crystal  symmetry  system  method  result
HS2O3Cl3  P1  -  r²SCAN+rVV10  density 2.11 g/cm³; energy above competing phases 233 meV/atom; cohesive energy 2.95 eV/atom
wurtzite ZnS  #186  (0001) plane strained biaxially by +0.8%  PBE  energy relative to the unstrained cell 1.075 meV/atom; mean in-plane stress, positive in tension 1.120 GPa